First-principles data

Mn₂F₅ (P1̄, no. 2) was studied in r2SCAN+U, where its bulk modulus B equals 68 GPa. Within DFT (r2SCAN), Sc₅HfCo₆ (Cmmm, no. 65) is found to have a μ_0M_s of 0.12 T and a spin polarisation at the Fermi level of 33 %. RhGeO₄ (Cmmm, no. 65) was studied in DFT (r2SCAN), where its worst-axis resistivity scaling figure of merit ρ0 × λ equals 149 ×10⁻¹⁶ Ω m². Cd2SiAs4 (Pnma) was studied in r2SCAN shifted to the HSE06 gap, where its calculated absorption onset energy minus bandgap equals 0.40 eV, its direct-transition absorption onset at α = 10 × 10⁴ cm⁻¹ equals 1.92 eV, its direct-transition absorption coefficient α(589 nm) equals 14 per μm and its ideal solar cell efficiency η (thickness L = 0.5 μm, direct absorption) equals 18.3 %.